{"compound": "trigonal HfW2O8", "space_group": "P-3m1", "method": "r2SCAN+D3(BJ)", "volume [Å³ per atom]": 16}
{"compound": "triclinic C5H4O2N4", "space_group": "P-1", "method": "r2SCAN with spin–orbit coupling", "valence spin splitting [meV]": 0.00, "valence spin splitting coefficient α [eV Å]": 0.00, "conduction spin splitting [meV]": 0.00, "conduction spin splitting coefficient α [eV Å]": 0.00}
{"compound": "orthorhombic GeSSe", "space_group": "Pmm2", "system": "sheet, 3 layers", "method": "r2SCAN+D3(BJ)", "cleavage energy [J/m²]": 0.3}
{"compound": "F-43m TbNiSb(110)/I41/amd HfSiO4(101) interface", "method": "r2SCAN+rVV10", "work of separation [J/m²]": 1.57, "shortest distance across [Å]": 2.36, "interface dipole [eV]": 1.07}
{"compound": "tetragonal BaRuPF", "space_group": "P4/nmm", "method": "r2SCAN", "calculated band gap [eV]": 0.0}
{"compound": "Y6CrO12", "space_group": "R-3", "method": "r2SCAN", "formation energy [eV per atom]": -3.4}
{"compound": "monoclinic CuTi2Se4", "space_group": "C2/m", "method": "r2SCAN", "bulk modulus [GPa]": 66}
{"compound": "BAl3SbAs3", "space_group": "P3m1", "method": "PET-OMAD-S (machine-learned potential)", "formation energy [eV per atom]": 0.0}